Q: What does r2SCAN+rVV10 give for Na2SrMgBi2 (Pmc21, #26)?
A: The energy above the hull (EAH) is 0.0 meV atom⁻¹, the E_coh is 2.58 eV/atom, the ρ is 5.19 g/cc and the ΔH_f (incl. SOC) is -0.707 eV/atom.

Task: estimate the r2SCAN+U result for FeAl2F9 (P-3m1, #164).
Answer: energy above the hull (EAH) 25 meV atom⁻¹ and ρ 3.10 g/cc

Task: estimate the r2SCAN+rVV10 result for C19H15N3O (P-1, #2).
Answer: energy above the hull (EAH) 254 meV atom⁻¹, E_coh 5.21 eV/atom and ρ 1.42 g/cc

Task: estimate the r2SCAN+rVV10 result for RbBiCl4 (C2/c).
Answer: energy above the hull (EAH) 51 meV atom⁻¹, E_coh 3.03 eV/atom, ρ 3.54 g/cc and ΔH_f (incl. SOC) -1.521 eV/atom

Task: estimate the r²SCAN result for Cd2PCl2 (P21/c).
Answer: energy above the hull (EAH) 12 meV atom⁻¹, E_coh 2.53 eV/atom and ρ 4.46 g/cc

Task: estimate the r2SCAN+rVV10 result for C5H3BrO2 (P21/c, #14).
Answer: energy above the hull (EAH) 326 meV atom⁻¹, E_coh 5.03 eV/atom and ρ 2.24 g/cc

Task: estimate the r2SCAN+rVV10 result for Sr3NbAs3O (Pnma, #62).
Answer: energy above the hull (EAH) 0.0 meV atom⁻¹, E_coh 4.76 eV/atom and ρ 4.48 g/cc

Q: What does r²SCAN give for Ba2Sr(BO3)2 (R-3m, #166)?
A: The energy above the hull (EAH) is 7 meV atom⁻¹, the E_coh is 6.25 eV/atom and the ρ is 4.83 g/cc.

Q: What does r2SCAN+rVV10 give for Hg5S4Cl2 (Cm, #8)?
A: The energy above the hull (EAH) is 104 meV atom⁻¹, the E_coh is 2.04 eV/atom, the ρ is 6.86 g/cc and the ΔH_f (incl. SOC) is -0.346 eV/atom.

Q: What does r2SCAN+rVV10 give for Cs3Tm11Te18 (C2/m, #12) (remark: 4f levels left out)?
A: The energy above the hull (EAH) is 0.0 meV atom⁻¹, the ρ is 6.66 g/cc and the ΔH_f (incl. SOC) is -1.636 eV/atom.

Task: estimate the r2SCAN+rVV10 result for CsAlH (R-3m, #166).
Answer: energy above the hull (EAH) 62 meV atom⁻¹, E_coh 2.44 eV/atom and ρ 3.32 g/cc

Q: What does r2SCAN+rVV10 give for Ba5Bi2O2 (C2/m, #12)?
A: The energy above the hull (EAH) is 89 meV atom⁻¹, the E_coh is 4.32 eV/atom, the ρ is 6.13 g/cc and the ΔH_f (incl. SOC) is -1.878 eV/atom.

Task: estimate the r2SCAN+U result for Magnéli phase Ti6O11.
Answer: energy above the hull (EAH) 4 meV atom⁻¹ and ρ 4.25 g/cc

Q: What does r2SCAN+rVV10 give for CsSBr2 (C2, #5)?
A: The energy above the hull (EAH) is 67 meV atom⁻¹, the E_coh is 2.71 eV/atom and the ρ is 3.22 g/cc.

Task: estimate the r2SCAN+U result for MoSbO5 (P21/c, #14).
Answer: energy above the hull (EAH) 89 meV atom⁻¹, ρ 5.64 g/cc and ΔH_f (incl. SOC) -1.675 eV/atom

Q: What does r²SCAN give for Sr3HfGe2O9 (P-3m1, #164)?
A: The energy above the hull (EAH) is 36 meV atom⁻¹, the E_coh is 5.87 eV/atom, the ρ is 6.80 g/cc and the ΔH_f (incl. SOC) is -2.861 eV/atom.